Calculated properties

formula & symmetry & theory & result \\
\hline
LaNiBi & No. 194 & GGA-PBEsol & volume of the unit cell 144.6 Å³; number of formula units Z 2 \\
InAlGa2P4 & No. 8 & SevenNet-l3i5 (machine-learned potential) & volume of the unit cell 355.0 Å³; number of formula units Z 2 \\
K4H4SeS3 & No. 1 & GGA-PBEsol & volume of the unit cell 379.6 Å³; number of atoms in the cell 12 \\
NbCo2B4 & No. 71 & GGA-PBEsol & volume of the unit cell 116.1 Å³; number of formula units Z 2 \\
LiAgBa2Te2F2 & No. 115 & PET-MAD-S 1.6 (machine-learned potential) & volume of the unit cell 199.5 Å³; number of atoms in the cell 8 \\
RbKMg2F6 & No. 225 & SevenNet-l3i5 (machine-learned potential) & volume of the unit cell (40 atoms) 548.3 Å³ \\
TiSi3O8 & No. 47 & r2SCAN+rVV10 & volume of the unit cell (12 atoms) 101.2 Å³ \\
WMoC2 & No. 25 & r²SCAN & volume of the unit cell (4 atoms) 41.51 Å³ \\
Sn4Si3 & No. 160 & PET-OMat-S (machine-learned potential) & volume of the unit cell (hexagonal axes) 1222 Å³; number of atoms in the cell 42; volume per atom 29.09 Å³ \\
MgCd5Se3Te3 & Pm & WC & volume of the unit cell (12 atoms) 366.5 Å³ \\
copper(II) chloride (CuCl2) & No. 15 & r2SCAN+rVV10 & volume of the unit cell (Z = 4) 252.1 Å³; volume per atom 21.01 Å³ \\
Ni6PSn2 & P-62m & LDA & volume of the unit cell 113.1 Å³; number of formula units Z 1 \\
AuAs2 & No. 15 & r²SCAN & volume of the unit cell (Z = 4) 262.4 Å³ \\
C4H14Cl2N2O6Zn & No. 15 & r2SCAN+rVV10 & volume of the unit cell 1075 Å³; number of atoms in the cell 116 \\
HfRh31 & No. 221 & r²SCAN & volume of the unit cell (Z = 1) 444.5 Å³ \\
PZT 50/50 (Pb2ZrTiO6) & No. 160 & r²SCAN & volume of the unit cell (hexagonal axes) 406.0 Å³; number of atoms in the cell 30 \\
Pb2SnTiO6 & No. 225 & MACE-MPA-0 (machine-learned potential) & volume of the unit cell (40 atoms) 530.6 Å³ \\
rocksalt lead selenide & - & GGA-PBEsol & volume of the unit cell (Z = 4) 232.1 Å³ \\
VFeAu & No. 107 & r²SCAN & volume of the unit cell 87.54 Å³; number of formula units Z 2 \\
Sr2ZnPAs & No. 36 & r²SCAN & volume of the unit cell (Z = 4) 525.1 Å³ \\
SiSn & No. 91 & PET-MAD-S 1.6 (machine-learned potential) & volume of the unit cell (8 atoms) 216.2 Å³; volume per atom 27.03 Å³ \\
Heusler ZrCo2Sn & Fm-3m & MACE-MPA-0 (machine-learned potential) & volume of the unit cell 245.7 Å³; number of atoms in the cell 16; volume per atom 15.36 Å³ \\
AgErTe2 & No. 156 & r2SCAN+rVV10 & volume of the unit cell (4 atoms) 123.6 Å³ \\
MgHg3ZnTe5 & Imm2 & GGA-PBEsol & volume of the unit cell 658.9 Å³; number of formula units Z 2; volume per atom 32.95 Å³ \\
Hf2ZrSnO8 & No. 8 & GGA-PBE & volume of the unit cell 345.5 Å³; number of atoms in the cell 24 \\
RbCl2 & No. 139 & HSE & volume of the unit cell 464.4 Å³; number of formula units Z 4 \\
zincblende zinc selenide & No. 216 & SevenNet-0 (machine-learned potential) & volume of the unit cell (Z = 4) 189.2 Å³ \\
ilmenite-type zinc metatitanate & No. 148 & r²SCAN & volume of the unit cell (hexagonal axes) 310.6 Å³; number of atoms in the cell 30 \\
Sc2Ge2Te5 & No. 166 & r2SCAN+rVV10 & volume of the unit cell (hexagonal axes) 799.2 Å³; number of formula units Z 3; volume per atom 29.60 Å³ \\
Mg4AsSe2Cl & No. 139 & PBEsol+D3 & volume of the unit cell (Z = 2) 325.1 Å³ \\
La2Ni2GeSi & No. 187 & GGA-PBEsol & volume of the unit cell 121.3 Å³; number of atoms in the cell 6; volume per atom 20.21 Å³ \\
delafossite CuInO2 & R-3m & vdW-DF-cx & volume of the unit cell (hexagonal axes) 165.3 Å³; number of formula units Z 3; volume per atom 13.78 Å³ \\